AgBiOS (P4/nmm) by r2SCAN+SOC (remark: The undoped crystal's own electrons and holes change the coefficient by 10 μV/K or more up to 10¹⁸ per cm³ at 600 K and up to 10¹⁹ at 900 K, and the second set's often at heavier doping and lower temperature too. Those values, of which some even have their sign reversed, hang on the gap, and on giving electrons and holes the same relaxation time. r2SCAN usually makes a gap too narrow. HSE06 gives these bands a gap of 1.12 eV) => electrical conductivity per relaxation time σ/τ of the undoped material at 600 K 0.0090 ×10¹⁸ per Ω m s, electrical conductivity per relaxation time σ/τ of the undoped material at 900 K 0.15 ×10¹⁸ per Ω m s
Mo3WTe2S6 (P-6m2, No. 187) by r2SCAN+SOC (remark: The undoped crystal's own electrons and holes change the coefficient by 10 μV/K or more up to 10²⁰ per cm³ at 300 K, up to 10²⁰ at 600 K and up to 10²¹ at 900 K, and the second set's often at heavier doping and lower temperature too. Those values, of which some even have their sign reversed, hang on the overlap, and on giving electrons and holes the same relaxation time. r2SCAN can close a real gap) => intrinsic σ/τ along the a axis at room temperature 17 ×10¹⁸ per Ω m s, intrinsic σ/τ along the a axis at 600 K 22 ×10¹⁸ per Ω m s, intrinsic σ/τ along the a axis at 900 K 27 ×10¹⁸ per Ω m s, σc/τ (undoped, 300 K) 0.00018 ×10¹⁸ per Ω m s, σc/τ (undoped, 600 K) 0.0034 ×10¹⁸ per Ω m s, σc/τ (undoped, 900 K) 0.042 ×10¹⁸ per Ω m s
CaCuScTe3 (P21/m) by r2SCAN+SOC (remark: The undoped crystal's own electrons and holes change the coefficient by 10 μV/K or more up to 10¹⁹ per cm³ at 600 K and up to 10²⁰ at 900 K, and the second set's often at heavier doping and lower temperature too. Those values, of which some even have their sign reversed, hang on the gap, and on giving electrons and holes the same relaxation time. r2SCAN usually makes a gap too narrow. HSE06 gives these bands a gap of 0.70 eV) => intrinsic electrical conductivity in the most conductive direction divided by the relaxation time at room temperature 0.020 ×10¹⁸ per Ω m s, intrinsic electrical conductivity in the most conductive direction divided by the relaxation time at 600 K 0.67 ×10¹⁸ per Ω m s, intrinsic electrical conductivity in the most conductive direction divided by the relaxation time at 900 K 2.7 ×10¹⁸ per Ω m s, σ2/τ (undoped, 300 K) 0.0098 ×10¹⁸ per Ω m s, σ2/τ (undoped, 600 K) 0.34 ×10¹⁸ per Ω m s, σ2/τ (undoped, 900 K) 1.3 ×10¹⁸ per Ω m s
Bi2ZnSr (I4/mmm, No. 139) by HSE06+SOC => electrical conductivity per relaxation time σ/τ of the undoped material at room temperature 56 ×10¹⁸ per Ω m s, electrical conductivity per relaxation time σ/τ of the undoped material at 600 K 89 ×10¹⁸ per Ω m s, electrical conductivity per relaxation time σ/τ of the undoped material at 900 K 120 ×10¹⁸ per Ω m s
BaRu2Ge2 (Fddd) by r2SCAN+SOC (remark: The undoped crystal's own electrons and holes change the coefficient by 10 μV/K or more up to 10²¹ per cm³ at 300 K, up to 10²¹ at 600 K and up to 10²¹ at 900 K, and the second set's often at heavier doping and lower temperature too. Those values hang on the overlap, and on giving electrons and holes the same relaxation time. HSE06 gives these bands no gap) => intrinsic σ/τ along the a axis at room temperature 59 ×10¹⁸ per Ω m s, intrinsic σ/τ along the a axis at 600 K 65 ×10¹⁸ per Ω m s, intrinsic σ/τ along the a axis at 900 K 75 ×10¹⁸ per Ω m s, conductivity-to-relaxation-time ratio (undoped, b direction, 300 K) 81 ×10¹⁸ per Ω m s, conductivity-to-relaxation-time ratio (undoped, b direction, 600 K) 86 ×10¹⁸ per Ω m s, conductivity-to-relaxation-time ratio (undoped, b direction, 900 K) 94 ×10¹⁸ per Ω m s
AuAg5F6 (C2/m, No. 12) by r2SCAN+SOC (remark: The undoped crystal's own electrons and holes change the coefficient by 10 μV/K or more up to 10¹⁸ per cm³ at 600 K and up to 10²⁰ at 900 K, and the second set's often at heavier doping and lower temperature too. Those values, of which some even have their sign reversed, hang on the gap, and on giving electrons and holes the same relaxation time. r2SCAN usually makes a gap too narrow. HSE06 gives these bands a gap of 1.76 eV) => electrical conductivity per relaxation time σ/τ of the undoped material at 600 K 0.012 ×10¹⁸ per Ω m s, electrical conductivity per relaxation time σ/τ of the undoped material at 900 K 0.20 ×10¹⁸ per Ω m s
BaCa2As2 (P-3m1) by r2SCAN+SOC => electrical conductivity per relaxation time σ/τ of the undoped material at 900 K 0.00045 ×10¹⁸ per Ω m s
LaTeF (P63/mmc, No. 194) by HSE06+SOC => electrical conductivity per relaxation time σ/τ of the undoped material at 900 K 0.00074 ×10¹⁸ per Ω m s